Calculated properties

Compound	Symmetry	Case	Method	Result	measured
indium gallium selenide InGaSe3	Cc	-	r2SCAN+rVV10	formation energy -0.68 eV per atom	-
rock-salt CsF	Fm-3m	-	r2SCAN0	calculated band gap 8.46 eV	band gap 10.0 eV
D022 niobium trialuminide	-	-	GGA-PBE	density of states within about 0.2 eV of the Fermi level 0.135 states/eV per atom	-
sodium manganese palladium oxide Na5Mn6Pd12O36	Cm	-	r2SCAN+U	calculated band gap 0.00 eV	-
thallium indium telluride Tl2In2Te3	R-3m	element: Te	r2SCAN, with a core hole	mean Te 3d5/2 binding energy with a core hole 573.05 eV; range of the Te 3d5/2 binding energies over the sites 1.42 eV	-
potassium magnesium bromide KMgBr3	Pm	-	G0W0 with the Bethe-Salpeter equation (from r2SCAN)	calculated optical gap by G0W0 and the Bethe-Salpeter equation 6.06 eV; energy of the lowest direct exciton by G0W0 and the Bethe-Salpeter equation 6.10 eV; calculated binding energy of the exciton that the optical gap counts 0.81 eV	-
WMoSe2Te2	P3m1	-	PBE+D3(BJ)	calculated smallest direct gap 1.179 eV	-
magnesium indium telluride MgIn2Te	I4/mmm	wavelength: 633, thickness: 10	GGA-PBEsol	yellowness b* -2; chroma C* 6; share of sunlight that a flat surface absorbs 33 %; transmittance of daylight through a film 10 nm thick 27 %; width of the hyperbolic range of photon energy 0.21 eV; contrast of the reflectance between polarisations at 633 nm 28 points	-